Computed values

Q: What does r2SCAN+rVV10 give for Fm-3m Co2MnSi(111) on P63/mmc MoTe2(0001)?
A: The d_min (film–substrate) is 2.38 Å and the potential step due to the interface dipole is -0.12 eV.

Q: What does r2SCAN give for Ho4Zn5Ge6 in Cmc21?
A: The resistivity–mean free path product along the worst axis is 209 ×10⁻¹⁶ Ω m².